formula & symmetry & case & method & remark & result \\
\hline
defect chalcopyrite CdAl$_{2}$Te$_{4}$ & - & small electron polaron & r²SCAN+rVV10 & no self-trapped carrier was found & polaron self-trapping energy 0.00 eV \\
CaZn3O4 & Cm & self-trapped hole & r2SCAN meta-GGA & - & polaron self-trapping energy 0.20 eV; level position above the VBM 0.97 eV; lattice deformation energy 0.77 eV \\
C$_{13}$H$_{8}$AgF$_{3}$N$_{2}$O$_{3}$S$_{2}$ & P$\bar{1}$ & small electron polaron & r²SCAN+rVV10 & the carrier may be free & polaron self-trapping energy 0.21 eV; energy level below the conduction band minimum 0.47 eV; lattice deformation energy 0.26 eV \\
cubic copper(I) nitride & - & small electron polaron & r2SCAN meta-GGA & no self-trapped carrier was found & polaron self-trapping energy 0.00 eV \\